Q: What does PBEsol give for WMoGeSi3 [Amm2]?
A: The unit cell volume is 164.6 Å³ and the number of formula units Z is 2.

Q: What does WC give for MgHF [Pmn2₁]?
A: The unit cell volume (6 atoms) is 63.65 Å³.

Q: What does HISS+SOC give for In₃GaAs₂Sb₂ [Cm]?
A: The unit cell volume is 471.0 Å³ and the number of formula units Z is 2.

Q: What does rev-vdW-DF2 give for NbAsI [P-6m2]?
A: The unit cell volume is 140.8 Å³ and the number of formula units Z is 2.

Q: What does PBE+U give for BaGdAuAl3 [Fddd]?
A: The unit cell volume is 2435 Å³, the number of formula units Z is 16 and the volume per atom is 25.36 Å³.

Task: estimate the r2SCAN result for CsRb₃Nb₄Cl₂₄ [P2].
Answer: unit cell volume 919.0 Å³, number of formula units Z 1 and volume per atom 28.72 Å³

Task: estimate the PBEsol result for TiVSi₂ [Immm].
Answer: unit cell volume 107.3 Å³ and number of atoms in the cell 8

Q: What does r2SCAN give for SnSi3 [Pmn21]?
A: The unit cell volume is 187.1 Å³, the number of atoms in the cell is 8 and the volume per atom is 23.39 Å³.

Task: estimate the PBE result for Cs₃YF₆ [Fm3̄m].
Answer: unit cell volume 1021 Å³, number of atoms in the cell 40 and volume per atom 25.52 Å³

Task: estimate the PET-OMAD-S (machine-learned potential) result for Li2AlO2F [P-3m1].
Answer: unit cell volume 48.09 Å³ and number of formula units Z 1

Task: estimate the SevenNet-0 (machine-learned potential) result for Ti2SnSiO8 [Pmmm].
Answer: unit cell volume (12 atoms) 127.4 Å³ and volume per atom 10.62 Å³

Q: What does r2SCAN give for Ba₃CrO₆ [Cmc2₁]?
A: The unit cell volume (Z = 4) is 808.4 Å³.

Task: estimate the PBEsol result for Y₂MnCoO₆ [P6̄m2] (remark: not the ground state).
Answer: unit cell volume 120.1 Å³ and number of formula units Z 1

Q: What does PBEsol give for Fe₃C [Pnma]?
A: The unit cell volume is 144.5 Å³ and the number of atoms in the cell is 16.

Task: estimate the LDA result for CdSnGe₂O₄ [Cm].
Answer: unit cell volume (Z = 2) 218.2 Å³

Q: What does PBEsol give for Sn₅Ge₇ [C2]?
A: The unit cell volume (24 atoms) is 576.3 Å³ and the volume per atom is 24.01 Å³.

Task: estimate the r2SCAN+rVV10 result for Fe₂OI₄ [C2/m].
Answer: unit cell volume 492.0 Å³ and number of formula units Z 2

Task: estimate the WC result for CrIr3 [Pm-3m].
Answer: unit cell volume 54.25 Å³, number of atoms in the cell 4 and volume per atom 13.56 Å³

Task: estimate the PET-OMat-S (machine-learned potential) result for Fe₄Co₃Pt [P4/mmm].
Answer: unit cell volume (Z = 1) 97.57 Å³ and volume per atom 12.20 Å³

Q: What does PBE give for Cs₂PdBr₆ [Fm3̄m]?
A: The unit cell volume (Z = 4) is 1338 Å³.

Q: What does rigid-ion Morse (force field) give for alpha-quartz SiO₂?
A: The unit cell volume is 114.1 Å³, the number of formula units Z is 3 and the volume per atom is 12.68 Å³.

Task: estimate the r2SCAN result for Hf3Cu2Ga4 [Cm].
Answer: unit cell volume 583.6 Å³, number of formula units Z 4 and volume per atom 16.21 Å³

Task: estimate the r2SCAN+U+rVV10 result for V₂WI₁₂ [C2/m].
Answer: unit cell volume 1064 Å³ and number of formula units Z 2

Q: What does rev-vdW-DF2 give for B1 CdO?
A: The unit cell volume (Z = 4) is 107.9 Å³.